* Cu1 O9 Sb2 Sr3 (C2/m), recoil-free γ-ray resonance absorption by antimony-121: r2SCAN meta-GGA Sb Mössbauer isomer shift with respect to InSb 8.01 mm/s, electric quadrupole interaction parameter eQV_zz for antimony -2.35 mm/s, principal EFG component V_zz at the Sb site 5.35 ×10²¹ V/m², Sb-site field-gradient asymmetry parameter 0.69
* Ac1 O6 Rh1 Sb1 (P3̄1c), recoil-free γ-ray resonance absorption by antimony-121: r2SCAN meta-GGA Sb Mössbauer isomer shift with respect to InSb 6.96 mm/s